DFT-r2SCAN predicts that tetragonal Mn<sub>3</sub>CuAl<sub>4</sub> (I4/mmm) has a unit cell volume (16 atoms) of 217.0 Å³ and a volume per atom of 13.56 Å³.
r2SCAN+U gives triclinic Mn<sub>4</sub>(PO<sub>4</sub>)<sub>3</sub> (P-1) a unit cell volume (38 atoms) of 502.7 Å³ and a volume per atom of 13.23 Å³.
WC predicts that GaN (gallium mononitride) has a unit cell volume of 46.19 Å³, a number of atoms in the cell of 4 and a volume per atom of 11.55 Å³.
TPSS gives CsCl-type YMg a volume of the conventional unit cell of 54.34 Å³ and a number of formula units Z of 1.
CHGNet 0.3.0 (machine-learned potential) predicts that orthorhombic germanium(II) telluride has a unit cell volume of 218.1 Å³, a number of atoms in the cell of 8 and a volume per atom of 27.26 Å³.
rev-vdW-DF2 predicts that monoclinic AsOCl<sub>3</sub> (P2<sub>1</sub>/m) has a volume of the conventional unit cell of 296.7 Å³ and a number of atoms in the cell of 10.
DFT-r2SCAN predicts that Ta<sub>2</sub>AlC MAX phase has a unit cell volume (Z = 2) of 114.1 Å³.
DFT-r2SCAN predicts that orthorhombic GdFeC<sub>2</sub> (Amm2) has a unit cell volume of 102.2 Å³ and a number of formula units Z of 2.
DFT-r2SCAN predicts that alpha-dizinc pyrophosphate has a volume of the unit cell of 1461 Å³, a number of formula units Z of 12 and a volume per atom of 11.07 Å³.
DFT-PBEsol predicts that K2AgGaF6 (Fm-3m) has a volume of the unit cell (40 atoms) of 616.1 Å³.
r2SCAN+D3(BJ) gives cubic NbS<sub>2</sub> (niobium(IV) sulfide) (Pa-3) a unit cell volume of 222.8 Å³ and a number of formula units Z of 4.
rSCAN predicts that hexagonal SiIn (P6<sub>3</sub>mc) has a unit cell volume (4 atoms) of 107.3 Å³ and a volume per atom of 26.82 Å³.
DFT-r2SCAN gives tetragonal TaZnGa<sub>2</sub> (P4/mmm) a cell volume V (4 atoms) of 61.12 Å³ and a volume per atom of 15.28 Å³.
r2SCAN+rVV10 gives trigonal Sc<sub>3</sub>Pb<sub>2</sub>N<sub>2</sub> (P-3m1) a cell volume (Z = 1) of 122.1 Å³ and a volume per atom of 17.44 Å³.
DFT-HSE06 predicts that Sn2GeTe3Se (Cm) has a unit cell volume of 422.7 Å³ and a number of atoms in the cell of 14.
r2SCAN+rVV10 gives tetragonal KMgBi (P4/nmm) a unit-cell volume (6 atoms) of 197.9 Å³.
rev-vdW-DF2 gives MgPbO2 (P4mm) a unit cell volume of 212.0 Å³ and a number of formula units Z of 3.
DFT-r2SCAN predicts that orthorhombic CuCoSnTe<sub>4</sub> (Imma) has a unit cell volume (28 atoms) of 732.3 Å³ and a volume per atom of 26.15 Å³.
DFT-PBEsol predicts that orthorhombic YFe<sub>2</sub>SiC (Cmcm) has a cell volume V of 254.4 Å³ and a number of atoms in the cell of 20.
DFT-HSE06 gives triclinic Ta<sub>3</sub>Nb<sub>5</sub>AlGaGe<sub>2</sub> (P1) a cell volume of 202.3 Å³, a number of formula units Z of 1 and a volume per atom of 16.86 Å³.
SevenNet-l3i5 (machine-learned potential) gives Rb2AuCl (R-3m) a cell volume (hexagonal axes) of 484.2 Å³ and a number of atoms in the cell of 12.
DFT-r2SCAN gives Ag2ScAlO4 (P-3m1) a unit-cell volume of 99.04 Å³, a number of formula units Z of 1 and a volume per atom of 12.38 Å³.
DFT-HSE06 predicts that PuPt2 (Fd-3m) has a volume of the conventional unit cell (24 atoms) of 452.3 Å³ and a volume per atom of 18.85 Å³.
DFT (LDA) predicts that cubic TaNbC<sub>2</sub> (Fd-3m) has a unit cell volume of 694.4 Å³ and a number of formula units Z of 16.